Calculated properties

Within r2SCAN meta-GGA, Ba3SrYb2Re2O12 in Cm is found to have a unit cell volume of 573.6 Å³, a number of formula units Z of 2 and a volume per atom of 14.34 Å³.
MgHfN2 in P3m1 was studied in r2SCAN+D3(BJ)-ATM, where its unit cell volume (Z = 1) equals 49.35 Å³.